Simulation summary

Crystal, Space group, Case, Method, Remark, Result, experiment
AlB2P2As, "I-4m2, no. 119", "+1.5% uniaxial strain along [001], other dimensions held", r2SCAN+D4, -, strain energy per atom 2.690 meV per atom; longitudinal stress in uniaxial tension (+) or compression (−) 3.900 GPa, -
InNa4KO4, "P-42m, no. 111", -, r²SCAN, -, crystallographic density Dx 3.16 g cm⁻³; cohesion energy 3.26 eV atom⁻¹, -
Tl2ThF6, Pccm, -, HSE, -, computed minimum direct energy gap 4.83 eV, -
CaSeO4, "I41/a, no. 88", -, HSE, -, computed Eg 5.8 eV, -
Mo2AsB, "P-6m2, no. 187", -, r²SCAN, -, frequency of the lowest Γ-point optical mode (negative values denote imaginary frequencies) 201.4 cm^-1; basal-plane ρe-ph at 300 K 28.94 μΩ·cm; phonon-limited resistivity along the c axis at 300 K 22.26 μΩ·cm; electron-phonon coupling constant λ 0.418; electronic mean free path at T = 300 K 6.162 nm, -
InP, -, -0.75% uniaxial strain along [001], LDA, -, "computed direct gap Eg,dir 0.574 eV", "unstrained InP (cubic (-43m), F-43m): band gap 1.35 eV"
TaNb2N3, P-6m2, -, PET-MAD-S 1.6 (machine-learned potential), -, volume per atom 11 Å³ per atom, -
SnPdMg2Pr, "I4/mmm, no. 139", -, GGA-PBEsol, -, formation energy per atom -0.7 eV atom⁻¹, -
ordered BiSeI0.5Br0.5, "Pmn21, no. 31", -, rev-vdW-DF2, doubtful: the cell and its end members may not have kept one structure, ΔE_mix vs. Pnma BiSeI and Pnma BiSeBr 3.180 meV per atom, -
TaHfB4, "Pmmm, no. 47", -, LAK, -, density of states within about 0.4 eV of the Fermi energy 0.217 states/eV per atom, -
MnB2O4, "I422, no. 97", -, r2SCAN+U, -, net spin moment 0.0 μB per atom, -
Tl3AsS3, "R3m, no. 160", -, r2SCAN+rVV10, -, exothermicity of the O2 uptake reaction 4.20 eV per molecule; first-step gravimetric O2 capacity 8.2 %, -
In3Lu, "Pm-3m, no. 221", -, r²SCAN, -, crystallographic density Dx 9.09 g cm⁻³; E_hull (compound itself excluded from the hull) -66 meV per atom; cohesion energy 3.30 eV atom⁻¹; electronic density of states at the Fermi level N(EF) 0.48 per eV per atom, -
α-CsHF2, I4/mcm, -, SCAN, -, electron band mass 0.51 m_e, -
Sn2Gd3Si, "Cmcm, no. 63", -, r²SCAN, -, largest atom-resolved magnetic moment 7.22 μB; net magnetization 0.00 T; absolute spin polarisation at the Fermi level 0.0 %; magnetic energy difference ΔE = E_other − EFM (lowest-energy other order) -14 meV per magnetic atom, -
GaCuK2P2, "Pmmn, no. 59", -, r2SCAN+rVV10, -, volume per atom 23 Å³ per atom, -